First-principles data

When Rb2HfCl4F2 (space group C2/m) is calculated with r2SCAN+rVV10, the energy above the hull (EAH) is 22 meV/atom, the cohesive energy is 4.52 eV atom⁻¹, the calculated density is 4.00 g/cc and the spin-orbit-corrected formation energy per atom is -2.810 eV atom⁻¹.

When InAlIrO6 (space group P-31c, trigonal) is calculated with r2SCAN, the energy above the hull (EAH) is 42 meV/atom, the cohesive energy is 5.08 eV atom⁻¹, the calculated density is 7.26 g/cc and the spin-orbit-corrected formation energy per atom is -1.736 eV atom⁻¹.

We ran r2SCAN+U on Ba5Fe3W2O15 (space group C2/m) and found that its energy above the hull (EAH) is 7 meV/atom and its calculated density is 7.27 g/cc.

When C4H9NOS2 (space group P-1, triclinic) is calculated with r2SCAN+rVV10, the energy above the hull (EAH) is 254 meV/atom, the cohesive energy is 3.98 eV atom⁻¹ and the calculated density is 1.53 g/cc.

We ran r2SCAN on K2UTcO6 (space group Fm-3m) and found that its energy above the hull (EAH) is 0.0 meV/atom, its cohesive energy is 5.57 eV atom⁻¹, its calculated density is 6.16 g/cc and its spin-orbit-corrected formation energy per atom is -2.546 eV atom⁻¹.

When Tl2Ta2(HP5O16)(PO4)2 (space group P21/m, monoclinic) is calculated with r2SCAN, the energy above the hull (EAH) is 0.0 meV/atom, the cohesive energy is 5.52 eV atom⁻¹, the calculated density is 4.42 g/cc and the spin-orbit-corrected formation energy per atom is -2.330 eV atom⁻¹.

When C9H9Br2CuN2 (space group C2/m) is calculated with r2SCAN+rVV10, the energy above the hull (EAH) is 247 meV/atom, the cohesive energy is 4.74 eV atom⁻¹ and the calculated density is 2.39 g/cc.

When AcBeBrF4 (space group C2/m, monoclinic) is calculated with r2SCAN, the energy above the hull (EAH) is 63 meV/atom, the cohesive energy is 5.39 eV atom⁻¹, the calculated density is 5.08 g/cc and the spin-orbit-corrected formation energy per atom is -3.645 eV atom⁻¹.

When K2MnRh2S6 (space group C2/m, monoclinic) is calculated with r2SCAN, the energy above the hull (EAH) is 0.0 meV/atom, the cohesive energy is 3.99 eV atom⁻¹ and the calculated density is 3.74 g/cc.

When Na3IBr6 (space group P21/c) is calculated with r2SCAN+rVV10, the energy above the hull (EAH) is 71 meV/atom, the cohesive energy is 2.40 eV atom⁻¹, the calculated density is 3.69 g/cc and the spin-orbit-corrected formation energy per atom is -1.025 eV atom⁻¹.

When copper(I) tetrabromoaluminate (space group P-42c, tetragonal) is calculated with r2SCAN+rVV10, the energy above the hull (EAH) is 0.0 meV/atom, the cohesive energy is 3.26 eV atom⁻¹ and the calculated density is 4.08 g/cc.

When Fr2MnH5 (space group I4mm, tetragonal) is calculated with r2SCAN, the energy above the hull (EAH) is 11 meV/atom, the calculated density is 4.36 g/cc and the spin-orbit-corrected formation energy per atom is -0.171 eV atom⁻¹.

We ran r2SCAN on Ba6YCu3O11 (space group Cm, monoclinic) and found that its energy above the hull (EAH) is 47 meV/atom, its cohesive energy is 5.15 eV atom⁻¹ and its calculated density is 5.99 g/cc.

We ran r2SCAN+rVV10 on Cs2Np2SeS3 (space group P3m1, trigonal) and found that its energy above the hull (EAH) is 0.0 meV/atom, its cohesive energy is 4.81 eV atom⁻¹ and its calculated density is 6.09 g/cc.

We ran r2SCAN+rVV10 on Na4LiBr5 (space group R-3m, rhombohedral) and found that its energy above the hull (EAH) is 7 meV/atom, its cohesive energy is 3.14 eV atom⁻¹ and its calculated density is 3.37 g/cc.

When cesium hexachlorocerate(IV) (space group Fm-3m, cubic) is calculated with r2SCAN+rVV10, the energy above the hull (EAH) is 8 meV/atom, the cohesive energy is 3.95 eV atom⁻¹ and the calculated density is 3.55 g/cc.